We ran HSE06 hybrid DFT on the (10-1) surface of DyP5 (space group P21/m) (ending in P over DyP2, from the bulk band edges) (remark: 4f levels left out) and found that its surface ionization energy is 5.25 eV.